Computed values

Na2YbHfF8 (I-4) by DFT (r2SCAN) => unit cell volume (Z = 2) 317.3 Å³
NiCd (Fd-3m) by DFT (r2SCAN) => unit cell volume 1462 Å³, number of formula units Z 48
Sc2LaNi (P4mm) by DFT (r2SCAN) => unit cell volume 94.03 Å³, number of atoms in the cell 4
antifluorite Rb2O (Fm-3m) by vdW-DF2 => unit cell volume 335.4 Å³, number of atoms in the cell 12
FeVOF5 (P21) by DFT (PBE) => unit cell volume 227.8 Å³, number of atoms in the cell 16
tetragonal strontium titanate by MACE-MPA-0+D3(BJ) (machine-learned potential) => unit cell volume (Z = 4) 240.1 Å³, volume per atom 12.00 Å³
CsCl-type MgAu by PET-OMat-S (machine-learned potential) => unit cell volume 36.09 Å³, number of formula units Z 1
PbGeO3 (Pm-3m) by vdW-DF => unit cell volume 63.30 Å³, number of formula units Z 1
ScIn3B3 (R3m) by DFT (PBEsol) => unit cell volume (hexagonal axes, 21 atoms) 426.4 Å³, volume per atom 20.30 Å³
YCd2Al2 (I4/mmm) by hybrid DFT (HSE06) => unit cell volume 217.5 Å³, number of formula units Z 2, volume per atom 21.75 Å³
CuPtS2 (Pmna) by DFT (r2SCAN) => unit cell volume 146.2 Å³, number of atoms in the cell 8
ZrV5Cr2 (I4/mmm) by SevenNet-l3i5 (machine-learned potential) => unit cell volume (Z = 2) 223.4 Å³
molybdenum dibromide dioxide (MoO2Br2) (Fmm2) by optB86b-vdW => unit cell volume 451.0 Å³, number of atoms in the cell 20, volume per atom 22.55 Å³
ordered Ba2Zn0.25Hg0.75O3 (P1) by MACE-MPA-0 (machine-learned potential) => unit cell volume (24 atoms) 486.9 Å³, volume per atom 20.29 Å³
D022 tantalum trialuminide by DFT (PBE) => unit cell volume 127.5 Å³, number of formula units Z 2
barium monoferrite (BaFe2O4) (C2) by DFT (PBE) => unit cell volume 460.9 Å³, number of formula units Z 4
Ag5Au (P-62m) by DFT (r2SCAN) => unit cell volume (6 atoms) 104.1 Å³
InTiS2 (P6_3/mmc) by DFT (r2SCAN) => unit cell volume (Z = 2) 170.8 Å³, volume per atom 21.35 Å³
Sr2La3Nb3O14 (P2_1) by DFT (r2SCAN) => unit cell volume (Z = 2) 640.2 Å³
Sc6Cu5 (Immm) by DFT (r2SCAN) => unit cell volume (Z = 2) 398.0 Å³
BiSb (R3m) by vdW-DF-C09 => unit cell volume (hexagonal axes, Z = 3) 198.6 Å³
zinc-blende InP (F-43m) by r2SCAN+D3 => unit cell volume 203.4 Å³, number of atoms in the cell 8
LaScPd10Ge4 (C2/m) by PET-MAD-S 1.6 (machine-learned potential) => unit cell volume (Z = 2) 548.6 Å³
ordered Ge1.5Si1.5N4 (Pm) by DFT (PBEsol) => unit cell volume (14 atoms) 161.5 Å³